Calculated properties

| Crystal | Symmetry | Functional | Result |
|---|---|---|---|
| triclinic CuNi2Br6 | P-1, No. 2 | r²SCAN+U+rVV10 | Cu–Br nearest-neighbor distance 2.42 Å; Ni–Br nearest-neighbor distance 2.52 Å |
| monoclinic Tl2Ag2ThS4 | C2/m, No. 12 | r²SCAN+rVV10 | Ag–S nearest-neighbor distance 2.53 Å; Th–S nearest-neighbor distance 2.81 Å; Tl–S nearest-neighbor distance 3.20 Å |
| hexagonal GdV6Sn6 | P6/mmm, No. 191 | r2SCAN | nearest-neighbour spacing d(V–V) 2.79 Å; V–Sn nearest-neighbor distance 2.80 Å; Gd–Sn nearest-neighbor distance 3.10 Å |
| triclinic Cs2HgBe2I6 | P-1, No. 2 | r²SCAN+rVV10 | Be–I nearest-neighbor distance 2.37 Å; Cs–Hg nearest-neighbor distance 3.78 Å |
| orthorhombic VFeCu | Cmcm, No. 63 | r2SCAN | V–Fe nearest-neighbor distance 2.50 Å; nearest-neighbour spacing d(Cu–Cu) 2.51 Å |
| Ti2NiB2 | Cmmm | r2SCAN | nearest-neighbour spacing d(B–B) 1.77 Å; Ni–B nearest-neighbor distance 2.20 Å; Ti–B nearest-neighbor distance 2.33 Å |
| AgMnBr5 | P1 | r²SCAN+U+rVV10 | Mn–Br nearest-neighbor distance 2.41 Å; Ag–Br nearest-neighbor distance 2.55 Å |
| KNaIn2Br6 | R3 | r²SCAN+rVV10 | In–Br nearest-neighbor distance 2.68 Å; Na–Br nearest-neighbor distance 3.01 Å; K–Br nearest-neighbor distance 3.18 Å |
| rhombohedral Y4Ru2Pd | R-3m, No. 166 | r2SCAN | Y–Ru nearest-neighbor distance 2.91 Å; Y–Pd nearest-neighbor distance 2.98 Å |
| monoclinic Ca6Sb2PS | P21/c, No. 14 | r²SCAN+rVV10 | Ca–P nearest-neighbor distance 2.74 Å; Ca–S nearest-neighbor distance 2.76 Å; Ca–Sb nearest-neighbor distance 3.13 Å |
| monoclinic ScV5Si5 | C2/m, No. 12 | r2SCAN | V–Si nearest-neighbor distance 2.36 Å; nearest-neighbour spacing d(Si–Si) 2.38 Å; Sc–Si nearest-neighbor distance 2.64 Å |
| monoclinic CrP4O11 | P21/c, No. 14 | r²SCAN+U | P–O nearest-neighbor distance 1.45 Å; Cr–O nearest-neighbor distance 2.04 Å |